rVV10 gives SnSeTe in P-3m1 (remark: without LO-TO splitting) a highest phonon wavenumber at q = 0 (without LO–TO splitting) of 149 1/cm.
HSE predicts that CaMnCoP2 in I-4m2 (remark: without LO-TO splitting) has a highest phonon wavenumber at q = 0 (without LO–TO splitting) of 435 1/cm.
PET-OMat-S (machine-learned potential) gives the zirconium molybdenum boride ZrMo$_3$B$_4$ in Pmm2 (remark: without LO-TO splitting) a highest phonon wavenumber at q = 0 (without LO–TO splitting) of 722 1/cm.
GGA-PBEsol predicts that TiHfGe$_2$C$_4$ in P3m1 (at the lattice parameters of HfTiSi$_2$C$_4$) (remark: without LO-TO splitting) has a highest phonon wavenumber at q = 0 (without LO–TO splitting) of 809 1/cm.
r²SCAN+rVV10 predicts that the tungsten fluoride WF$_3$ in C2/m (under biaxial strain of +0.8% in the (001) plane) (remark: without LO-TO splitting) has a highest phonon wavenumber at q = 0 (without LO–TO splitting) of 601 1/cm.
r²SCAN gives MgZrPt2Sb2 in I-42d (remark: without LO-TO splitting) a highest phonon wavenumber at q = 0 (without LO–TO splitting) of 248 1/cm.
GGA-PBEsol predicts that In$_5$PAs$_3$Sb in R3m (remark: without LO-TO splitting) has a highest phonon wavenumber at q = 0 (without LO–TO splitting) of 300 1/cm.
r²SCAN predicts that the calcium niobium oxide CaNbO$_4$ in P-1 (remark: without LO-TO splitting) has a highest phonon wavenumber at q = 0 (without LO–TO splitting) of 968 1/cm.
MACE-MPA-0 (machine-learned potential) gives GaK$_3$P$_2$O$_8$ in C2/m (remark: without LO-TO splitting) a highest phonon wavenumber at q = 0 (without LO–TO splitting) of 1076 1/cm.
rev-vdW-DF2 gives the barium gold telluride BaAu$_2$Te$_2$ in P-3m1 (remark: without LO-TO splitting) a highest phonon wavenumber at q = 0 (without LO–TO splitting) of 124 1/cm.
r²SCAN gives the bismuth aluminum ruthenium oxide BiAlRuO$_6$ in P4$_2$nm (remark: without LO-TO splitting) a highest phonon wavenumber at q = 0 (without LO–TO splitting) of 747 1/cm.
MACE-MPA-0 (machine-learned potential) predicts that intermetallic HfNi$_6$Al in Amm2 (remark: without LO-TO splitting) has a highest phonon wavenumber at q = 0 (without LO–TO splitting) of 296 1/cm.